{"compound": "MgHfZn2 intermetallic", "space_group": "Fm-3m, No. 225", "method": "DFT-r2SCAN", "density of states within about 0.4 eV of the Fermi energy [states/eV per atom]": 0.302}
{"compound": "La6SbBi5", "space_group": "C2/m, No. 12", "system": "uniaxial strain ε = -1.5% along [100]", "method": "DFT-PBEsol", "density of states within about 0.4 eV of the Fermi energy [states/eV per atom]": 0.216, "strain energy [meV atom⁻¹]": 1.346, "uniaxial stress σ (positive in tension) [GPa]": -0.793}
{"compound": "InGaAl2Sb4", "space_group": "P-42m", "system": "Ge substituting for In, 1 in 6", "method": "DFT-HSE06", "density of states within about 0.4 eV of the Fermi energy [states/eV per atom]": 0.365}
{"compound": "strontium iridium indium germanide (Sr2Ir4InGe3)", "space_group": "P-4m2, No. 115", "system": "neutral V(Ir) defect (site 1 of 3), supercell of 30 atoms", "method": "DFT-r2SCAN", "density of states within about 0.4 eV of the Fermi energy [states/eV per atom]": 0.450}
{"compound": "Ag6BiAsO8", "space_group": "R3, No. 146", "method": "DFT-r2SCAN", "density of states within about 0.4 eV of the Fermi energy [states/eV per atom]": 0.415}
{"compound": "C11b Ti2Pd", "method": "AM05", "density of states within about 0.4 eV of the Fermi energy [states/eV per atom]": 0.793}
{"compound": "Rh3Ni5 intermetallic", "space_group": "Cmmm, No. 65", "method": "DFT-PBEsol", "density of states within about 0.4 eV of the Fermi energy [states/eV per atom]": 1.819, "spin polarization near E_F [%]": -8.66, "largest on-site spin moment [Bohr magnetons]": 0.365}
{"compound": "strontium magnesium nitride (Sr6Mg2N)", "space_group": "Fm-3m, No. 225", "system": "neutral V(Sr) defect, supercell of 36 atoms", "method": "OFR2", "density of states within about 0.4 eV of the Fermi energy [states/eV per atom]": 0.944}